DFT results

According to r2SCAN, Ga3InN4 (P3m1, trigonal) has a basal-plane hole effective mass of 1.1 mₑ and an effective mass of holes in the c direction of 31 mₑ.